formula, source, cell volume [Å³]
"TiCo2 (MgNi2 type (C36), P63/mmc, 24 atoms per cell, Co-rich side, X-ray diffraction)", measured, 297.6